First-principles data

According to r2SCAN + SOC, monoclinic LaSe2 (P2_1/c) (remark: The undoped crystal's own electrons and holes change the coefficient by 10 μV/K or more up to 10¹⁸ per cm³ at 600 K and up to 10¹⁹ at 900 K, and the second set's often at heavier doping and lower temperature too. Those values hang on the gap, and on giving electrons and holes the same relaxation time. r2SCAN usually makes a gap too narrow. HSE06 gives these bands a gap of 0.66 eV) has an undoped electrical conductivity over relaxation time at 300 K of 0.00042 ×10¹⁸ per Ω m s, an undoped electrical conductivity over relaxation time at 600 K of 0.10 ×10¹⁸ per Ω m s and an undoped electrical conductivity over relaxation time at 900 K of 0.77 ×10¹⁸ per Ω m s.
At the optPBE-vdW level, monoclinic ScGe2SbSe5 (Cm) shows a volume of 26.1 Å^3/atom.